DFT (PBEsol) run on C2GeSc3 (P6_3/mmc), -2.25% biaxial strain in (11-20), no Poisson relaxation finished: mean distance to the nearest neighbour = 2.336 Å, shortest distance from Ge to its first shell of neighbours = 2.922 Å, longest distance from Ge to its first shell of neighbours = 3.255 Å
DFT (LDA) run on La6In2NO (Fm-3m), Sn substituting for In, 1 in 8 (remark: doubtful) finished: density of states within about 0.4 eV of the Fermi level = 0.612 states/eV per atom
hybrid DFT (HSE06) run on AuCl2K (11-20) (P6_3/mmc), 9.9 Å thick finished: surface ionization energy = 6.89 eV
r2SCAN+rVV10 run on Cs2B12I12 (R-3) finished: electron mass (in the ab plane) = 0.90 m_e, electron mass (along c) = 4.2 m_e
DFT (r2SCAN) run on GaIn6N2Sb5 (R3m) finished: density of states within about 0.4 eV of the Fermi level = 0.149 states/eV per atom
DFT (PBEsol) run on AlLa2Si (010) (Amm2), 9.0 Å thick finished: work function = 3.05 eV
PET-OMat-S (machine-learned potential) run on Ag3Cu3In2Sn2 (Pm) finished: shear modulus (Hill average) = 18.38 GPa, Young's modulus (Hill average) = 50.73 GPa, Poisson's ratio (Hill average) = 0.380, longitudinal speed of sound in a polycrystal = 3.354 km/s, transverse speed of sound in a polycrystal = 1.476 km/s, elastic Debye temperature = 184.9 K
DFT (r2SCAN) run on AsLaO2Ti (Cmcm) finished: bulk modulus = 132 GPa
DFT (r2SCAN) run on Ca3FeN3 (P6_3/m) finished: mean phonon frequency = 302 cm-1, Debye temperature of the mean phonon frequency = 579 K, widest phonon gap = 100 cm-1, zero point energy = 56.1 meV/atom, isochoric specific heat at 298 K = 0.659 J/(g K)
r2SCAN0 run on Al15CrO48Y16 (P-1) (remark: the magnetic order is undecided) finished: largest atomic moment = 2.41 μB, magnetisation = 0.04 T
DFT (r2SCAN) run on Ag3La2Pt2 (C2/m) finished: resistivity times mean free path along worst axis = 31.3 ×10⁻¹⁶ Ω m²
r2SCAN+U run on CrCuNiO4 (Imma) finished: quadrupole coupling size (Ni) = 7.51 MHz, highest NQR line (Ni) = 3.76 MHz, field gradient Vzz (Cr) = -1.78 ×10²¹ V/m², field gradient's asymmetry (Cr) = 0.42, quadrupole coupling size (Cr) = 6.45 MHz, highest NQR line (Cr) = 3.32 MHz
DFT (r2SCAN) run on Al2ErGe2 (P-3m1) finished: interband ε2 (3 eV) = 19, interband ε2 (5 eV) = 12
PET-MAD-S 1.6 (machine-learned potential) run on GeSb2TeTl4 (I-42m) finished: volume = 36.2 Å³ per atom
r2SCAN+rVV10 run on P63/mcm Zr5Al3C(0001) on R-3m Bi2Te2Se(0001) finished: shortest distance across = 2.78 Å, interface dipole = -1.56 eV
DFT (r2SCAN) run on AlGe3W2 (P4mm) (remark: metallic, and in good metals electrons carry most of the heat) finished: bulk over shear modulus = 1.34, longitudinal sound speed = 5.79 km/s, transverse sound speed = 3.54 km/s, mean sound speed = 3.91 km/s, Debye temperature = 472 K, minimum lattice thermal conductivity = 1.2 W/(m K)
hybrid DFT (HSE06) run on Na2ZrTeO6 (R-3), (11-20) surface, 5.5 Å film finished: surface energy = 1.10 J/m²
r2SCAN+rVV10 run on C6H6OS4 (Cc) finished: bulk over shear modulus = 2.49, longitudinal sound speed = 3.23 km/s, transverse sound speed = 1.65 km/s, mean sound speed = 1.85 km/s, Debye temperature = 237 K, minimum lattice thermal conductivity = 0.67 W/(m K)
DFT (PBEsol) run on CSiSn (Imm2), (001) biaxial strain, ε = +1.2% finished: volume = 17.2 Å³ per atom
HSE06+SOC run on Cu2In2S3Se (C2), electrons in the conduction band finished: Seebeck coefficient at 900 K (doping 1e+18 per cm³) = -388 μV/K, Seebeck coefficient at 900 K (doping 1e+19 per cm³) = -203 μV/K, Seebeck coefficient at 900 K (doping 1e+20 per cm³) = -74 μV/K
DFT (r2SCAN) run on AuMnSn2 (P-3m1) finished: absorption of a small sphere in water (400 to 700 nm) = 13 μm²/μm³, absorption of a small sphere in water (700 to 1350 nm) = 3.3 μm²/μm³
OFR2 run on Co2NbNiSi5 (P3m1) (remark: doubtful: it includes the strain energy of another functional's geometry) finished: formation energy = -0.47 eV per atom
DFT (r2SCAN) run on ErNi4Au (F-43m), (110) surface, ending in ErNi2Au over 2 Ni finished: work function = 3.82 eV
DFT (r2SCAN) run on BLaNi4 (P6/mmm) finished: phonon-limited resistivity at 300 K = 26.0 μΩ cm
DFT (r2SCAN) run on PtSi64 (R-3m) finished: bulk modulus = 97 GPa
DFT (r2SCAN) run on AsAu5V (P4/mmm) (remark: not the ground state) finished: density of states within about 0.2 eV of the Fermi level = 0.725 states/eV per atom, spin polarisation near the Fermi level = 46.37 %, largest spin moment on one atom = 2.659 μB, orbital moment of the most magnetic element = 0.060 μB
DFT (r2SCAN) run on N7OTi8 (Fm-3m) finished: permittivity at 633 nm (ε1) = -14, permittivity at 633 nm (ε2) = 7.2
DFT (r2SCAN) run on B2 AuEr (100), terminated by Er over Au and, on the other side, terminated by Au over Er finished: mean surface energy = 1.47 J/m², mean tensile surface stress averaged over directions = 0.5 N/m
r2SCAN+rVV10 run on MnAuNbS4 (P3m1) finished: density = 6.04 g/cm³, energy above competing phases = 24 meV/atom, cohesive energy = 4.63 eV/atom, states at Fermi level = 0.39 per eV per atom
mBJ run on Cs3SeO4H (P-43m) finished: electron effective mass = 1.06 electron masses
DFT (PBEsol) run on MoCoNiSi6 (Imm2) finished: formation energy = -0.33 eV per atom
DFT (r2SCAN) run on Ni2RuY8 (C2/m) finished: plasma frequency = 2.36 eV, rms Fermi velocity = 2.39 ×10⁵ m/s, resistivity times mean free path = 22.3 ×10⁻¹⁶ Ω m², lowest plasma frequency = 1.80 eV, highest plasma frequency = 3.08 eV, resistivity times mean free path along best axis = 13.5 ×10⁻¹⁶ Ω m²